Calculated properties

r2SCAN with HSE06 band edges run on La₂SrO₄ in Fd-3m, O-site F (F_O) (remark: further charges may be stable) finished: transition level above valence band (+1/-1) = 4.87 eV, transition level below conduction band (+1/-1) = 0.28 eV
hybrid DFT (HSE06) run on AlSc₃O in P6₃/mmc finished: volume = 17.1 Å³/atom
DFT (r2SCAN) run on IrSrNa₂O₄ in I-4m2 finished: hole mass (in the ab plane) = 5.7 m_e, hole mass (along c) = 9.2 m_e
DFT (r2SCAN) run on BiSn₂Ag₂ in P4/mbm, Sn-119 Mossbauer data finished: isomer shift against CaSnO3 or SnO2 (Sn) = 2.86 mm/s, quadrupole splitting (Sn) = 0.68 mm/s, field gradient Vzz (Sn) = -7.99 ×10²¹ V/m², field gradient's asymmetry (Sn) = 0.42
r2SCAN+SOC run on Pd6Au5Ag in P2/m finished: density of states within about 0.4 eV of the Fermi level = 0.739 states/eV per atom
HSE06 + spin-orbit coupling run on Bi₂Sr₃ in R-3, CB electrons finished: highest power factor over relaxation time (300 K) = 2.5 ×10¹⁰ W/(m K² s), highest power factor over relaxation time (600 K) = 5.6 ×10¹⁰ W/(m K² s), highest power factor over relaxation time (900 K) = 9.0 ×10¹⁰ W/(m K² s)
r2SCAN+rVV10 run on C₂₀H₁₃F₃N₂O₂ in P-1 finished: energy above hull = 363 meV/atom, cohesive energy = 5.24 eV/atom, density = 1.55 g/cm³
DFT (r2SCAN) run on NASICON-type Zr₂Na₄Ge₃O₁₂ finished: mean Bader charge (Na) = 0.90 e, mean Bader charge (Zr) = 2.74 e, mean Bader charge (Ge) = 2.47 e, mean Bader charge (O) = -1.37 e
r2SCAN+rVV10 run on Cr₂AlC (0001) on top of InF₃ (0001) (remark: this method failed a lab check: work of separation) finished: work of separation = 2.27 J/m²
DFT (r2SCAN) run on BaGe3 in P63/mmc finished: mean Bader basin volume (Ba) = 27.9 Å³, mean Bader basin volume (Ge) = 25.5 Å³
DFT (r2SCAN) run on In₅Co₂Sr in Immm finished: resistivity times mean free path along worst axis = 69.5 ×10⁻¹⁶ Ω m²
r2SCAN+rVV10 run on Im-3m W(110) on Ibam SiSe2(110) (remark: this method failed a lab check: work of separation) finished: work of separation = 1.33 J/m²
r2SCAN+rVV10 run on RbS₃ in P-1 finished: energy above hull = 38 meV/atom, cohesive energy = 3.12 eV/atom, density = 2.51 g/cm³
r2SCAN+rVV10 run on PbS in P6₃/mmc finished: nearest neighbours (Pb–S) = 2.99 Å
DD-RSH-CAM run on ZnCdSe₂ in I-42d, Se antisite on the Zn site (Se_Zn) (remark: further charges may be stable) finished: transition level above valence band (+2/+1) = 0.47 eV, transition level below conduction band (+2/+1) = 1.98 eV, transition level above valence band (+1/0) = 0.81 eV, transition level below conduction band (+1/0) = 1.64 eV, transition level above valence band (0/-2) = 2.16 eV, transition level below conduction band (0/-2) = 0.30 eV
hybrid DFT (HSE06) run on PbTiO3 in C2/c, interstitial O (remark: further charges may be stable) finished: transition level above valence band (0/-2) = 1.85 eV, transition level below conduction band (0/-2) = 2.01 eV
r2SCAN+U run on GaVO3 in Cmcm finished: field gradient Vzz (Ga) = 3.29 ×10²¹ V/m², field gradient's asymmetry (Ga) = 0.21, quadrupole coupling size (Ga) = 13.6 MHz, highest NQR line (Ga) = 6.86 MHz, field gradient Vzz (V) = 4.55 ×10²¹ V/m², field gradient's asymmetry (V) = 0.86
DFT (r2SCAN) run on Ga₃AuSc₂ in Pmm2 finished: bulk modulus = 99 GPa
DFT (r2SCAN) run on YAuSn in P63mc finished: elastic constant (C11) = 161 GPa, elastic constant (C12) = 83.7 GPa, elastic constant (C13) = 44.7 GPa, elastic constant (C33) = 124 GPa, elastic constant (C44) = 55.0 GPa
RS-DDH run on AlSbSe in P21/m finished: calculated band gap = 1.86 eV
r2SCAN + spin-orbit coupling run on Mg₂Ca₂GeSi in P4mm (remark: The undoped crystal's own electrons and holes change the coefficient by 10 μV/K or more up to 10¹⁸ per cm³ at 300 K, up to 10¹⁹ at 600 K and up to 10²⁰ at 900 K, and the second set's often at heavier doping and lower temperature too. Those values hang on the gap, and on giving electrons and holes the same relaxation time. r2SCAN usually makes a gap too narrow. HSE06 gives these bands a gap of 0.45 eV) finished: undoped Seebeck coefficient with scattering by density of states (300 K) = -146 μV/K, undoped Seebeck coefficient with scattering by density of states (600 K) = 3 μV/K, undoped Seebeck coefficient with scattering by density of states (900 K) = 49 μV/K
DFT (r2SCAN) run on SnRhV in F-43m finished: gap slope with pressure = 0.1 meV/GPa, calculated gap slope with log volume = -0.02 eV, calculated least direct gap slope with log volume = -0.39 eV, hydrostatic bulk modulus = 162 GPa
mTASK run on MgHgZnSe3 in P3m1 finished: hole mass (harmonic mean over directions) = 0.356 m_e
PET-OMAD-S (machine-learned potential) run on AlGa₂In₂P₅ in I-4m2, on the lattice of In2Ga2AlAs5 finished: lowest optical phonon at the zone centre (negative if imaginary) = 56.22 cm⁻¹